Calculated properties

## Li2 Se4 Sn1 Zn1 [Pc, monoclinic]
DFT (r2SCAN) results
remark: signs depend on the cell's orientation
second-harmonic coefficient (d11): -27.4 pm/V
second-harmonic coefficient (d12): 12.1 pm/V
second-harmonic coefficient (d13): 9.36 pm/V
second-harmonic coefficient (d32): 4.85 pm/V
second-harmonic coefficient (d31): -3.47 pm/V
second-harmonic coefficient (d33): -0.64 pm/V